NH₄Lu₂Be₂F₁₁ (space group No. 146) by r2SCAN -> E_f -3.07 eV atom⁻¹
PdCa₂LiN (space group No. 123) by r2SCAN -> E_f -0.67 eV atom⁻¹